Simulation summary

With hybrid DFT (HSE06), we obtain for the (Si_Hf–Y_Hf) defect complex in hafnon (HfSiO4) (remark: the host may rearrange around Si_Hf–Y_Hf(+1); shallow levels aren't counted) a maximum stable charge of 1 e. With hybrid DFT (HSE06), we obtain for the (In_Ga–H_i) defect complex in zinc blende GaAs (remark: shallow levels aren't counted) a maximum stable charge of 1 e and a lowest stable charge state of -1 e. Calculations on the (B_Si–B_Si) defect complex in α-quartz SiO2 in P3221 with hybrid DFT (HSE06) (remark: the host may rearrange around B_Si–B_Si(0); shallow levels aren't counted) yield a maximum stable charge of 0 e. Calculations on the (Si_Zr–H_i) defect complex in monoclinic ZrO2 with hybrid DFT (HSE06) (remark: a level of Si_Zr–H_i may be missing; shallow levels aren't counted) yield a maximum stable charge of 1 e and a lowest stable charge state of -1 e. Calculations on the (Si_C–H_i) defect complex in 4H-SiC with hybrid DFT (HSE06) (remark: shallow levels aren't counted) yield a maximum stable charge of 1 e and a lowest stable charge state of -1 e. With hybrid DFT (HSE06), we obtain for Ca on Hf's site next to interstitial Li in monoclinic HfO2 in P21/c (remark: the host may rearrange around Ca_Hf–Li_i(+1); shallow levels aren't counted) a maximum stable charge of 1 e. With hybrid DFT (HSE06), we obtain for the (Al_Ga–Mn_Ga) defect complex in wurtzite GaN (remark: shallow levels aren't counted) a maximum stable charge of 2 e and a lowest stable charge state of -1 e. With hybrid DFT (HSE06), we obtain for the (Al_Si–Ga_Si) defect complex in diamond cubic Si (remark: shallow levels aren't counted) a maximum stable charge of 0 e and a lowest stable charge state of -2 e. With hybrid DFT (HSE06), we obtain for the (La_Al–Si_Al) defect complex in corundum (Al2O3) (remark: shallow levels aren't counted) a maximum stable charge of 3 e.